DFT results

formula & symmetry & theory & result \\
\hline
CrO3 & Ama2 & r2SCAN+rVV10 & minimum chromium–oxygen bond distance d$_{min}$ 1.56 Å \\
IrAl$_2$O$_6$ & P4$_2$/mnm, No. 136 & DFT (r2SCAN) & minimum aluminum–oxygen bond distance d$_{min}$ 1.87 Å; minimum iridium–oxygen bond distance d$_{min}$ 1.89 Å \\
InPdCa & P$\bar{6}$2m, No. 189 & DFT (r2SCAN) & minimum palladium–indium bond distance d$_{min}$ 2.81 Å; minimum calcium–palladium bond distance d$_{min}$ 3.07 Å \\
Ba2ZnSi2 & C2/m & DFT (r2SCAN) & minimum Si–Si interatomic distance 2.40 Å; minimum zinc–silicon bond distance d$_{min}$ 2.56 Å; minimum barium–silicon bond distance d$_{min}$ 3.29 Å; minimum barium–zinc bond distance d$_{min}$ 3.37 Å \\
RhFe$_2$Hf$_3$ & P4/mmm, No. 123 & DFT (r2SCAN) & minimum hafnium–iron bond distance d$_{min}$ 2.70 Å; minimum hafnium–rhodium bond distance d$_{min}$ 2.81 Å \\
CuRhSr$_2$ & Amm2, No. 38 & DFT (r2SCAN) & minimum rhodium–copper bond distance d$_{min}$ 2.45 Å; minimum strontium–rhodium bond distance d$_{min}$ 3.07 Å; minimum strontium–copper bond distance d$_{min}$ 3.08 Å \\
Zn$_3$CuY$_2$ & Pmm2, No. 25 & DFT (r2SCAN) & minimum copper–zinc bond distance d$_{min}$ 2.51 Å; minimum Zn–Zn interatomic distance 2.52 Å; minimum yttrium–copper bond distance d$_{min}$ 3.04 Å; minimum yttrium–zinc bond distance d$_{min}$ 3.04 Å \\
TlHSO$_4$ & P2$_1$/m, No. 11 & DFT (r2SCAN) & minimum hydrogen–oxygen bond distance d$_{min}$ 1.20 Å; minimum sulfur–oxygen bond distance d$_{min}$ 1.44 Å; minimum thallium–oxygen bond distance d$_{min}$ 2.80 Å \\